First-principles data

formula	symmetry	functional	result
KCl₂	C2/m	PET-OMAD-S (machine-learned potential)	unit cell volume 372.4 Å³; number of formula units Z 4; volume per atom 31.04 Å³
ZnCuRuMg	Pmmm	optPBE-vdW	unit cell volume 57.11 Å³; number of formula units Z 1; volume per atom 14.28 Å³
TaGe	I-4m2	PBEsol	unit cell volume 69.94 Å³; number of formula units Z 2
TiHfSi₂	P2₁/m	SevenNet-0 (machine-learned potential)	unit cell volume 129.3 Å³; number of atoms in the cell 8
Cs4BiNbCl12	R-3m	r2SCAN	unit cell volume (hexagonal axes, Z = 3) 1796 Å³; volume per atom 33.26 Å³
Sr3Sc2ZrAs6	C2/m	r2SCAN+rVV10	unit cell volume (Z = 2) 599.5 Å³
tungsten(IV) telluride	Pnma	r2SCAN+D4	unit cell volume (Z = 4) 318.7 Å³
Zn5CdS4Te2	Cm	PBEsol	unit cell volume (Z = 2) 543.7 Å³; volume per atom 22.65 Å³